We ran r²SCAN on Sr2Pt2Si [C2/c] and found that its imaginary part of the dielectric constant due to interband transitions at 0.5 eV is 37, its imaginary part of the dielectric constant due to interband transitions at 0.75 eV is 29, its imaginary part of the dielectric constant due to interband transitions at 1 eV is 23, its imaginary part of the dielectric constant due to interband transitions at 1.25 eV is 18, its imaginary part of the dielectric constant due to interband transitions at 1.5 eV is 13 and its imaginary part of the dielectric constant due to interband transitions at 2 eV is 15.
We ran r²SCAN on CaNiGeN [P4/nmm] and found that its imaginary part of the dielectric constant due to interband transitions at 3 eV is 8.0 and its imaginary part of the dielectric constant due to interband transitions at 5 eV is 5.6.
We ran r²SCAN on Nb12IrAl3 [Pmmm] and found that its imaginary part of the dielectric constant due to interband transitions at 0.5 eV is 134, its imaginary part of the dielectric constant due to interband transitions at 0.75 eV is 69, its imaginary part of the dielectric constant due to interband transitions at 1 eV is 54, its imaginary part of the dielectric constant due to interband transitions at 1.25 eV is 46, its imaginary part of the dielectric constant due to interband transitions at 1.5 eV is 39 and its imaginary part of the dielectric constant due to interband transitions at 2 eV is 32.
When cubic Cu3Zr3C [Fd-3m] is calculated with r²SCAN, the imaginary part of the dielectric constant due to interband transitions at 3 eV is 12 and the imaginary part of the dielectric constant due to interband transitions at 5 eV is 7.4.
When orthorhombic CuNiMg4La2 [Amm2] is calculated with r²SCAN, the imaginary part of the dielectric constant due to interband transitions at 0.5 eV is 64, the imaginary part of the dielectric constant due to interband transitions at 0.75 eV is 50, the imaginary part of the dielectric constant due to interband transitions at 1 eV is 31, the imaginary part of the dielectric constant due to interband transitions at 1.25 eV is 26, the imaginary part of the dielectric constant due to interband transitions at 1.5 eV is 30 and the imaginary part of the dielectric constant due to interband transitions at 2 eV is 24.
We ran r²SCAN on Au4Al [P213] and found that its imaginary part of the dielectric constant due to interband transitions at 0.5 eV is 126, its imaginary part of the dielectric constant due to interband transitions at 0.75 eV is 71, its imaginary part of the dielectric constant due to interband transitions at 1 eV is 62, its imaginary part of the dielectric constant due to interband transitions at 1.25 eV is 46, its imaginary part of the dielectric constant due to interband transitions at 1.5 eV is 38 and its imaginary part of the dielectric constant due to interband transitions at 2 eV is 22.
When PdAs [P63/mmc] is calculated with r²SCAN, the imaginary part of the dielectric constant due to interband transitions at 0.5 eV is 70, the imaginary part of the dielectric constant due to interband transitions at 0.75 eV is 46, the imaginary part of the dielectric constant due to interband transitions at 1 eV is 41, the imaginary part of the dielectric constant due to interband transitions at 1.25 eV is 33, the imaginary part of the dielectric constant due to interband transitions at 1.5 eV is 25 and the imaginary part of the dielectric constant due to interband transitions at 2 eV is 12.
When V5Si3 [I4/mcm] is calculated with r²SCAN, the imaginary part of the dielectric constant due to interband transitions at 0.5 eV is 82, the imaginary part of the dielectric constant due to interband transitions at 0.75 eV is 55, the imaginary part of the dielectric constant due to interband transitions at 1 eV is 40, the imaginary part of the dielectric constant due to interband transitions at 1.25 eV is 37, the imaginary part of the dielectric constant due to interband transitions at 1.5 eV is 32 and the imaginary part of the dielectric constant due to interband transitions at 2 eV is 23.